DFT results

Ba2FeInO5 (No. 36) / r2SCAN+U / largest sphere-integrated spin magnetisation 3.67 μ_B / total energy of the lowest non-AM ordering minus that of the lowest AM ordering -75 meV per magnetic atom
SrGaSn (No. 194) / r2SCAN with spin–orbit coupling (remark: The undoped crystal's own electrons and holes change the coefficient by 10 μV/K or more up to 10²¹ per cm³ at 300 K, up to 10²¹ at 600 K and up to 10²¹ at 900 K, and the second set's often at heavier doping and lower temperature too. Those values, of which some even have their sign reversed, hang on the overlap, and on giving electrons and holes the same relaxation time. r2SCAN can close a real gap. HSE06 gives these bands no gap) / a-axis Seebeck coefficient α_a (undoped, T = 300 K) -8 μV K⁻¹ / a-axis Seebeck coefficient α_a (undoped, T = 600 K) -21 μV K⁻¹ / a-axis Seebeck coefficient α_a (undoped, T = 900 K) -33 μV K⁻¹ / intrinsic Seebeck coefficient along the c axis at room temperature -11 μV K⁻¹ / intrinsic Seebeck coefficient along the c axis at 600 K -27 μV K⁻¹ / intrinsic Seebeck coefficient along the c axis at 900 K -37 μV K⁻¹
Mn2Hf3S8 (No. 12) / r2SCAN / high-frequency edge of the phonon DOS 383 cm^-1 / mean phonon frequency 200 cm^-1 / Debye temperature θ_D from the average phonon frequency 384 K / largest phonon band gap 8 cm^-1 / vibrational energy at 0 K 37.2 meV/atom / gravimetric heat capacity at constant volume (298 K) 0.328 J g⁻¹ K⁻¹
CrPS3Te (No. 12), ultrathin sheet, 1 layer / PBEsol+DMFT / computed VBM–CBM gap 1.35 eV